Simulation summary

PbMgS2 in P3m1 | GGA-PBEsol | volume of the conventional unit cell 110.8 Å³ | number of atoms in the cell 4
SrNiAuZn in R3m | r²SCAN | volume of the conventional unit cell (hexagonal axes, Z = 3) 257.8 Å³
LuInC3N6 in R3c | r2SCAN+SOC | volume of the conventional unit cell (hexagonal axes, 66 atoms) 967.0 Å³
Mg3ZnO2S2 in C2 | r2SCAN+rVV10 | volume of the conventional unit cell 255.3 Å³ | number of atoms in the cell 16
GeSO4 in Pnma | HSE | volume of the conventional unit cell 362.4 Å³ | number of formula units Z 4
Zr2SSe3 in P3m1 | rev-vdW-DF2 | volume of the conventional unit cell 297.3 Å³ | number of formula units Z 2
Ni6Au3ZnCu2 in C2/m | GGA-PBEsol | volume of the conventional unit cell (24 atoms) 297.5 Å³
HfAg in Cmcm | r²SCAN | volume of the conventional unit cell 157.7 Å³ | number of formula units Z 4
CdInCrS4 in Imma | r2SCAN+rVV10 | volume of the conventional unit cell 589.4 Å³ | number of atoms in the cell 28
Rb3Sr in Pm-3m | MACE-MPA-0 (machine-learned potential) | volume of the conventional unit cell (Z = 1) 325.2 Å³
Pd2SiGeS8 in P-1 | r2SCAN+D3(BJ) | volume of the conventional unit cell 225.2 Å³ | number of formula units Z 1
Mg4GeSiO8 in P3m1 | rigid-ion Morse (force field) | volume of the conventional unit cell (14 atoms) 155.3 Å³
TiCoAl in P63/mmc | SevenNet-l3i5 (machine-learned potential) | volume of the conventional unit cell 160.5 Å³ | number of atoms in the cell 12
PbSi7C8 in P3m1 | PET-OMat-S (machine-learned potential) | volume of the conventional unit cell (16 atoms) 181.9 Å³
RbAgCdS2 in P2/c | PET-OMAD-S (machine-learned potential) | volume of the conventional unit cell (Z = 2) 260.3 Å³
LaYMn4Si4 in Cmmm | PET-OMat-S (machine-learned potential) | volume of the conventional unit cell (20 atoms) 326.9 Å³